Task: estimate the HSE06 result for W<sub>2</sub>MnLa<sub>2</sub>Ba<sub>2</sub>O<sub>12</sub> (R-3m).
Answer: electronic permittivity 4.54, refractive index 2.13, birefringence 0.105, reflectance below the gap 0.131 and electronic polarisability 33.4 Å³ per formula unit

Q: What does r²SCAN0 give for AlCs<sub>3</sub>O<sub>3</sub> (P2<sub>1</sub>/c)?
A: The electronic permittivity is 2.87, the lowest optical vibration at Γ is 24 cm⁻¹ and the highest vibration at Γ, with the longitudinal shift is 807 cm⁻¹.

Q: What does r²SCAN give for NbLaNaKO<sub>5</sub> (P4/nmm)?
A: The electronic permittivity is 3.39, the ionic permittivity is 10.4, the refractive index is 1.84, the birefringence is 0.066, the reflectance below the gap is 0.088 and the electronic polarisability is 14.7 Å³ per formula unit.

Task: estimate the HSE06 result for Sr5SeS4 (C2/m).
Answer: electronic permittivity 4.29, refractive index 2.07, birefringence 0.002, reflectance below the gap 0.122 and electronic polarisability 34.8 Å³ per formula unit

Task: estimate the r²SCAN result for GaPO<sub>3</sub>Se (P1).
Answer: electronic permittivity 3.21, ionic permittivity 2.51, refractive index 1.79, birefringence 0.283, reflectance below the gap 0.080 and electronic polarisability 10.8 Å³ per formula unit

Task: estimate the r²SCAN result for CuGeIrS<sub>4</sub> (Imma).
Answer: electronic permittivity 11.4, ionic permittivity 3.09, refractive index 3.37, birefringence 0.175, reflectance below the gap 0.294 and electronic polarisability 22.5 Å³ per formula unit

Q: What does r²SCAN with spin-orbit coupling give for chalcopyrite silver gallium ditelluride (on the r2SCAN+rVV10 structure) (remark: by independent particles and with the shift to HSE06's gap)?
A: The electronic permittivity is 9.32.
When it is measured, the electronic permittivity is 11 (chalcopyrite, along c).

Q: What does HSE06, on the structure from r²SCAN give for defect chalcopyrite manganese selenogallate?
A: The electronic permittivity is 6.12.